Computed values

Calculations on Ge$_2$Sb$_2$Se$_2$Te$_3$ (#8) with r2SCAN meta-GGA yield a cell volume V (Z = 2) of 534.6 Å³.
With r2SCAN meta-GGA, we obtain for Mg$_2$SnGeSe$_6$ (#146) a cell volume V (hexagonal axes, 30 atoms) of 707.1 Å³.
With r2SCAN meta-GGA, we obtain for Ta2MoN3 (P-62c) a cell volume V (12 atoms) of 134.5 Å³.
With r2SCAN meta-GGA, we obtain for MnPd$_4$Pt$_4$ (#139) a cell volume V of 270.4 Å³ and a number of formula units Z of 2.